Simulation summary

compound, symmetry, case, theory, result
Li2GeTeO6, No. 146, -, vdW-DF-cx, formation energy -1.7 eV/atom
scandium cobalt silicide (Sc3Co2Si3), No. 63, -, PBEsol+DMFT at 600 K with a fixed double counting, "magnetic ions' share of the states at the poorer edge of the gap by DMFT, taken as 0 if there is no gap or a wide band sets it 0.0 %"
Ca4IrN3, C2/m, -, r²SCAN+rVV10, density 4.58 g/cm³; cohesive energy 4.74 eV/atom; states at Fermi level 0.097 per eV per atom
MgSe2C2N2, No. 12, -, r²SCAN+rVV10, static dielectric constant 6
GaB3N3As, No. 8, "two-dimensional crystal, 2 layers thick", DFT-LDA, cleavage energy 0.3 J/m2
ordered Ga0.5Al0.5N, No. 160, "(0001) biaxial strain, ε = +1.6%", rev-vdW-DF2, "hole mass (harmonic mean over directions) 0.475 m_e; energy relative to the unstrained cell 7.660 meV/atom; mean in-plane stress, positive in tension 6.872 GPa"
Rb2MnI4, P21/m, -, r²SCAN+U, density 3.76 g/cm³; energy above competing phases -12 meV/atom
calcium iron oxide (CaFe3O6), No. 148, -, r²SCAN+U, density 4.70 g/cm³; energy above competing phases 104 meV/atom